{"compound": "V2O3(OH)2", "space_group": "C2/m", "method": "DFT-HSE06", "calculated least direct gap [eV]": 2.54}
{"compound": "PdVSe4", "space_group": "P-3m1", "system": "double counting: fixed, bands: r2scan, kelvin: 600", "method": "r2SCAN+DMFT at 600 K with a fixed double counting, paramagnetic", "paramagnet's gap by DMFT [eV]": 0.0, "paramagnet's largest lasting local moment along one axis by DMFT [μB]": 1.11, "largest instantaneous local moment along one axis by DMFT [μB]": 2.03}
{"compound": "Y2Ni4AlSi3", "space_group": "P-4m2", "method": "DFT-r2SCAN", "elastic constant (C11) [GPa]": 245, "elastic constant (C12) [GPa]": 69.1, "elastic constant (C13) [GPa]": 113, "elastic constant (C33) [GPa]": 213, "elastic constant (C44) [GPa]": 85.1, "elastic constant (C66) [GPa]": 57.8}
{"compound": "Al2CS", "space_group": "R-3m", "method": "DFT-PBEsol", "energy of formation [eV/atom]": -0.45}
{"compound": "Mg14AlBi", "space_group": "P-6m2", "method": "DFT (LDA)", "density [g/cm³]": 2.77, "energy above competing phases [meV/atom]": 27, "states at Fermi level [per eV per atom]": 0.39}
{"compound": "C12H18Br6", "space_group": "P-1", "method": "r2SCAN+rVV10", "mean Bader basin volume (C) [Å³]": 7.8, "mean Bader basin volume (H) [Å³]": 5.9, "mean Bader basin volume (Br) [Å³]": 35.6}
{"compound": "La3IrGa3Sn2", "space_group": "P-62m", "method": "DFT-r2SCAN", "absorption of a small sphere in water (400 to 700 nm) [μm²/μm³]": 11, "absorption of a small sphere in water (700 to 1350 nm) [μm²/μm³]": 3.9}
{"compound": "AgCrHfS4", "space_group": "P2/m", "method": "r2SCAN shifted to the HSE06 gap", "refractive index at 589 nm (at 36° from c)": 3.22, "refractive index at 589 nm (at 36° from a)": 3.68, "refractive index at 589 nm (along b)": 3.68}
{"compound": "BaCdSb2", "space_group": "I4/mmm", "system": "holes", "method": "r2SCAN + spin-orbit coupling", "remark": "The undoped crystal's own electrons and holes change the coefficient by 10 μV/K or more up to 10²⁰ per cm³ at 300 K, up to 10²¹ at 600 K and up to 10²¹ at 900 K, and the second set's often at heavier doping and lower temperature too. Those values, of which some even have their sign reversed, hang on the overlap, and on giving electrons and holes the same relaxation time. r2SCAN can close a real gap", "Seebeck coefficient at 300 K (doping 1e+18 per cm³) [μV/K]": 0}
{"compound": "Y6PTe3S2", "space_group": "C2/m", "method": "r2SCAN+rVV10", "shear modulus [GPa]": 48.6, "Young's modulus [GPa]": 121, "Poisson ratio": 0.25, "density [g/cm³]": 5.58, "hydrostatic bulk modulus [GPa]": 79.8, "universal anisotropy index": 1.0}
{"compound": "wurtzite-stannite Li2CdGeS4", "method": "r2SCAN shifted to the HSE06 gap", "refractive index at long wavelengths": 2.16, "electronic permittivity": 4.66, "refractive index at 589 nm": 2.24, "birefringence at long wavelengths": 0.021, "birefringence at 589 nm": 0.030, "Abbe number": 18}
{"compound": "CmOCl", "space_group": "P4/nmm", "method": "DFT-r2SCAN", "mean electron mass [m_e]": 1.70}
{"compound": "CuSn2", "space_group": "Fm-3m", "method": "DFT-HSE06", "volume [Å³/atom]": 22.4}
{"compound": "a-In0.79W0.13Si0.08O1.73", "method": "r2SCAN+rVV10", "remark": "a learned potential made the glass", "density [g/cm³]": 6.55}
{"compound": "Sr2SBr2", "space_group": "P-3m1", "method": "r2SCAN+rVV10", "density [g/cm³]": 3.77, "energy above competing phases [meV/atom]": 49, "cohesive energy [eV/atom]": 4.39}
{"compound": "MgHgZn2Se4", "space_group": "I-42m", "system": "(110) surface, ending in Zn2Se2 over MgHgSe2, from the bulk band edges", "method": "DFT-HSE06", "surface ionization energy [eV]": 6.38}
{"compound": "TiMnCoRh", "space_group": "F-43m", "method": "DFT-r2SCAN", "nearest neighbours (Mn–Co) [Å]": 2.60, "nearest neighbours (Ti–Rh) [Å]": 2.60}
{"compound": "cadmium oxide (CdO)", "space_group": "I4/m", "method": "DFT-r2SCAN", "electron mass (in the ab plane) [m_e]": 0.20, "electron mass (along c) [m_e]": 0.17, "measured": "CdO (Fm-3m): electron mass = 0.2 m_e (300 K)"}
{"compound": "BaSn2O3", "space_group": "Imma", "method": "DFT-r2SCAN", "distance to the next valence band [eV]": 0.99}
{"compound": "Sc2SnSe4", "space_group": "Cmcm", "method": "r2SCAN shifted to the HSE06 gap", "calculated onset above band gap [eV]": 0.61, "onset of direct absorption at 10 per μm [eV]": 2.53, "direct absorption at 589 nm [per μm]": 2.5, "efficiency of an ideal solar cell 0.5 μm thick by direct absorption [%]": 15.8}
{"compound": "Y2NiAl4Si2", "space_group": "I4/mmm", "method": "DFT-r2SCAN", "energy of formation [eV/atom]": -0.65}
{"compound": "SrGeS3", "space_group": "C2/m", "method": "DFT-HSE06", "electronic permittivity": 4.90, "refractive index": 2.21, "birefringence": 0.183, "reflectance below the gap": 0.142, "electronic polarisability [Å³ per formula unit]": 16.2}
{"compound": "Fr2SrF4", "space_group": "I4/mmm", "method": "DFT-r2SCAN", "field gradient Vzz (Fr) [×10²¹ V/m²]": -10.5, "field gradient's asymmetry (Fr)": 0.00, "field gradient Vzz (Sr) [×10²¹ V/m²]": -0.095, "field gradient's asymmetry (Sr)": 0.00, "quadrupole coupling size (Sr) [MHz]": 0.699, "highest NQR line (Sr) [MHz]": 0.117}
{"compound": "molybdenum dioxide (MoO2)", "space_group": "Fm-3m", "method": "r2SCAN+U", "shear modulus [GPa]": 178, "Young's modulus [GPa]": 444}